First-principles data

We ran r2SCAN on monoclinic Ta4NbMo (C2/m) and found that its ε_2 at 3 eV excluding the intraband (Drude) term is 19 and its ε_2 at 5 eV excluding the intraband (Drude) term is 17.
We ran r2SCAN on tetragonal ScRu5Ga4 (P4/mmm) and found that its ε_2 at 3 eV excluding the intraband (Drude) term is 14 and its ε_2 at 5 eV excluding the intraband (Drude) term is 8.4.